Calculated properties

Within DFT-r2SCAN, VRhGa2 (P4/mmm) is found to have a zz component of the V electric-field-gradient tensor in its principal axis system of 1.69 ×10²¹ V/m², a V quadrupolar asymmetry parameter η_Q of 0.00, an unsigned quadrupole coupling constant (QCC) of V of 2.12 MHz, a highest NQR transition frequency for V of 0.454 MHz, a zz component of the Rh electric-field-gradient tensor in its principal axis system of 3.12 ×10²¹ V/m² and a Rh quadrupolar asymmetry parameter η_Q of 0.00. LaPdZnGe2 (I-4m2) was studied in DFT-r2SCAN, where its zz component of the Ge electric-field-gradient tensor in its principal axis system equals 7.21 ×10²¹ V/m², its Ge quadrupolar asymmetry parameter η_Q equals 0.41, its unsigned quadrupole coupling constant (QCC) of Ge equals 34.2 MHz and its highest NQR transition frequency for Ge equals 5.62 MHz. AcHS (P63/mmc) was studied in DFT-r2SCAN, where its zz component of the Ac electric-field-gradient tensor in its principal axis system equals 22.0 ×10²¹ V/m², its Ac quadrupolar asymmetry parameter η_Q equals 0.00, its zz component of the H electric-field-gradient tensor in its principal axis system equals -0.35 ×10²¹ V/m², its H quadrupolar asymmetry parameter η_Q equals 0.00, its unsigned quadrupole coupling constant (QCC) of H equals 0.024 MHz and its highest NQR transition frequency for H equals 0.018 MHz. Within r2SCAN+rVV10, tin monotelluride (Cmcm) is found to have a zz component of the Sn electric-field-gradient tensor in its principal axis system of -9.68 ×10²¹ V/m² and a Sn quadrupolar asymmetry parameter η_Q of 0.04. Sc3Sn (P63/mmc) was studied in DFT-r2SCAN, where its zz component of the Sc electric-field-gradient tensor in its principal axis system equals -1.54 ×10²¹ V/m², its Sc quadrupolar asymmetry parameter η_Q equals 0.43, its unsigned quadrupole coupling constant (QCC) of Sc equals 8.21 MHz, its highest NQR transition frequency for Sc equals 1.73 MHz, its zz component of the Sn electric-field-gradient tensor in its principal axis system equals -0.15 ×10²¹ V/m² and its Sn quadrupolar asymmetry parameter η_Q equals 0.00. Within DFT-r2SCAN, HfNbMo6 (Amm2) is found to have a zz component of the Hf electric-field-gradient tensor in its principal axis system of -4.04 ×10²¹ V/m², a Hf quadrupolar asymmetry parameter η_Q of 0.25, an unsigned quadrupole coupling constant (QCC) of Hf of 329 MHz, a highest NQR transition frequency for Hf of 70.1 MHz, a zz component of the Nb electric-field-gradient tensor in its principal axis system of -0.71 ×10²¹ V/m² and a Nb quadrupolar asymmetry parameter η_Q of 0.76. Within DFT-r2SCAN, Fr3Lu(PO4)2 (P-3m1) is found to have a zz component of the Lu electric-field-gradient tensor in its principal axis system of 14.2 ×10²¹ V/m², a Lu quadrupolar asymmetry parameter η_Q of 0.00, an unsigned quadrupole coupling constant (QCC) of Lu of 1195 MHz, a highest NQR transition frequency for Lu of 256 MHz, a zz component of the P electric-field-gradient tensor in its principal axis system of -1.71 ×10²¹ V/m² and a P quadrupolar asymmetry parameter η_Q of 0.00. Within DFT-r2SCAN, SrCoRuAs2 (I-4m2) is found to have a zz component of the Sr electric-field-gradient tensor in its principal axis system of -3.37 ×10²¹ V/m², a Sr quadrupolar asymmetry parameter η_Q of 0.00, an unsigned quadrupole coupling constant (QCC) of Sr of 24.9 MHz, a highest NQR transition frequency for Sr of 4.15 MHz, a zz component of the Co electric-field-gradient tensor in its principal axis system of -1.10 ×10²¹ V/m² and a Co quadrupolar asymmetry parameter η_Q of 0.00.